Computed values

Cl3Li11P2S9 in P1, triclinic | r2SCAN+rVV10 | V/N: 18.8 Å³ per atom
MnAl2O5 in C2/c | r2SCAN+U | modulus of elasticity in shear: 138 GPa | Young's modulus: 345 GPa
LaO4SrTi in C2/m, monoclinic | r2SCAN | energy relative to competing phases: 25 meV per atom
PbCl2, sheet, two layers, parallel, Cl over a deeper Cl | rev-vdW-DF2 | binding energy per unit area between the two layers: 0.161 J m-2
rhombohedral N3Na | PBEsol | V/N: 14.6 Å³ per atom
fluorite-type CoSi2 in Fm-3m, cubic, neutral vacancy on the silicon sublattice, Si-rich environment, 24 atoms per supercell | r2SCAN (remark: doubtful: it includes the strain energy of another functional's geometry) | E_f: 2.67 eV
ordered Rb0.5Na0.5Br in P4/mmm, tetragonal | PBEsol | bulk modulus B_0: 17 GPa
Br7Cr3Se in P3m1, trigonal | r2SCAN+rVV10 | ρ_calc: 4.74 g/cc | energy relative to competing phases: 13 meV per atom | cohesive energy of the solid: 3.24 eV atom⁻¹